Within LDA, CrRh2 [C2/m, #12] is found to have a density of states within about 0.4 eV of the Fermi level of 1.177 states/eV per atom and a largest spin moment on one atom of 0.825 μB.
NaLi2Cu2O4 [C2/m, #12] was studied in r²SCAN shifted to the HSE06 gap, where its refractive index at 589 nm (at 47° from c) equals 1.82, its refractive index at 589 nm (at 38° from a) equals 3.48 and its refractive index at 589 nm (at 33° from b) equals 4.24.
Sc4Te5S [C2/m] was studied in r²SCAN + SOC (remark: The undoped crystal's own electrons and holes change the coefficient by 10 μV/K or more up to 10²¹ per cm³ at 300 K, up to 10²¹ at 600 K and up to 10²¹ at 900 K, and the second set's often at heavier doping and lower temperature too. Those values, of which some even have their sign reversed, hang on the overlap, and on giving electrons and holes the same relaxation time. r2SCAN can close a real gap), where its undoped Seebeck coefficient with scattering by density of states (600 K) equals -21 μV/K and its undoped Seebeck coefficient with scattering by density of states (900 K) equals -27 μV/K.
Ba24Mn7SiO40 [I-4m2, #119] was studied in HSE06 (remark: the magnetic order is undecided), where its net moment equals 0.04 μB/atom.
YSbSe3 [P21/m, #11] was studied in r²SCAN + SOC (remark: The undoped crystal's own electrons and holes change the coefficient by 10 μV/K or more up to 10¹⁸ per cm³ at 900 K, and the second set's often at heavier doping and lower temperature too. Those values hang on the gap, and on giving electrons and holes the same relaxation time. r2SCAN usually makes a gap too narrow. HSE06 gives these bands a gap of 1.27 eV), where its undoped Seebeck coefficient (best conducting, 600 K) equals -588 μV/K, its undoped Seebeck coefficient (best conducting, 900 K) equals -392 μV/K, its undoped Seebeck coefficient (second, 600 K) equals 124 μV/K, its undoped Seebeck coefficient (second, 900 K) equals 49 μV/K, its undoped Seebeck coefficient (third, 600 K) equals 926 μV/K and its undoped Seebeck coefficient (third, 900 K) equals 666 μV/K.
Within r²SCAN+rVV10, Ag2OsCl4F2 [C2/m, #12] is found to have a Neel temperature of 20 K, a mean field temperature of 30 K, a Curie Weiss temperature of -38 K, a magnon bandwidth of 8.4 meV, a fastest magnon speed of 5.1 km/s and a slowest magnon speed of 3.1 km/s.
Within r2SCAN, Gd2Mn2C3 [C2/m, #12] (remark: the magnetic order is undecided) is found to have a net moment of 0.00 μB/atom.
Ti2Ta3Al3 [Pmmm, #47] was studied in r2SCAN, where its mean Bader charge (Ti) equals 1.03 e, its mean Bader charge (Ta) equals -0.48 e and its mean Bader charge (Al) equals -0.21 e.
Within r2SCAN, NdCu2Ge2 [I4/mmm, #139] is found to have a mean interband ε2 from 800 to 2500 nm of 21.
LaMgFe2Al7 [Pbam, #55] was studied in r2SCAN (remark: metallic, and in good metals electrons carry most of the heat), where its bulk over shear modulus equals 1.35, its longitudinal sound speed equals 6.52 km/s, its transverse sound speed equals 3.98 km/s, its mean sound speed equals 4.40 km/s, its Debye temperature equals 507 K and its minimum lattice thermal conductivity equals 1.2 W/(m K).
Y3HgTe2 [Immm] was studied in r²SCAN+rVV10, where its calculated band gap equals 0.00 eV.
Within r2SCAN, Ca4Ag3Al [Pmm2, #25] (remark: metallic, and in good metals electrons carry most of the heat) is found to have a bulk over shear modulus of 2.56, a longitudinal sound speed of 3.77 km/s, a transverse sound speed of 1.91 km/s, a mean sound speed of 2.14 km/s, a Debye temperature of 212 K and a minimum lattice thermal conductivity of 0.47 W/(m K).
Within r2SCAN, Hf3TiO8 [I-42m, #121] is found to have a calculated band gap of 3.88 eV.
Within HSE06, α-KAl(NH2)4 is found to have a calculated band gap of 4.43 eV.
Nb2MoZn [P4/mmm, #123] (-0.75% uniaxial strain along [110]) was studied in PBEsol (remark: without LO-TO splitting), where its top optical phonon equals 255 cm-1.
Na2PdH4 [I4/mmm, #139] was studied in r2SCAN, where its elastic constant (C11) equals 53.8 GPa, its elastic constant (C12) equals 8.4 GPa, its elastic constant (C13) equals 10.1 GPa, its elastic constant (C33) equals 49.8 GPa, its elastic constant (C44) equals 8.3 GPa and its elastic constant (C66) equals 10.0 GPa.
Within r2SCAN, GaAl5N6 [P3m1] (remark: without LO-TO splitting) is found to have a top optical phonon of 880 cm-1.
Interstitial N in InGa3N4 [P3m1] was studied in r²SCAN with HSE06 band edges, where its zero phonon line (hole capture at charge 0) equals 1.42 eV and its classical barrier to nonradiative capture (hole capture at charge 0) equals 0.03 eV.
Within r2SCAN, Ba4GaTaO8 [Cmmm, #65] is found to have a gap slope with pressure of -22.8 meV/GPa, a calculated gap slope with log volume of 2.42 eV, a calculated least direct gap slope with log volume of 2.42 eV and a hydrostatic bulk modulus of 106 GPa.
Within r²SCAN+rVV10, the nickel monoaluminide (110)/germanium(110) interface (remark: this method failed a lab check: work of separation) is found to have a work of separation of 2.06 J/m².
ZrCu2Sn2 [I4/mmm, #139] was studied in LDA (remark: without LO-TO splitting), where its top optical phonon equals 228 cm-1.
Within HSE06 + SOC, hole carriers in CaGe2O5 [P-1, #2] is found to have a Seebeck coefficient at 900 K (doping 1e+18 per cm³) of 808 μV/K, a Seebeck coefficient at 900 K (doping 1e+19 per cm³) of 610 μV/K, a Seebeck coefficient at 900 K (doping 1e+20 per cm³) of 411 μV/K and a Seebeck coefficient at 900 K (doping 1e+21 per cm³) of 212 μV/K.
A Li substitutional on Zn in PdCuZnAl [P4mm, #99] (1 in 8) was studied in PBEsol, where its substitution energy equals -0.18 eV.
Within r²SCAN + SOC, ZrTi2Ni2Pd2As4 [Pm, #6] (remark: The undoped crystal's own electrons and holes change the coefficient by 10 μV/K or more up to 10²⁰ per cm³ at 300 K, up to 10²¹ at 600 K and up to 10²¹ at 900 K, and the second set's often at heavier doping and lower temperature too. Those values, of which some even have their sign reversed, hang on the overlap, and on giving electrons and holes the same relaxation time. r2SCAN can close a real gap) is found to have a undoped conductivity over relaxation time (best conducting, 300 K) of 25 ×10¹⁸ per Ω m s, a undoped conductivity over relaxation time (best conducting, 600 K) of 31 ×10¹⁸ per Ω m s, a undoped conductivity over relaxation time (best conducting, 900 K) of 37 ×10¹⁸ per Ω m s, a undoped conductivity over relaxation time (second, 300 K) of 18 ×10¹⁸ per Ω m s, a undoped conductivity over relaxation time (second, 600 K) of 24 ×10¹⁸ per Ω m s and a undoped conductivity over relaxation time (second, 900 K) of 29 ×10¹⁸ per Ω m s.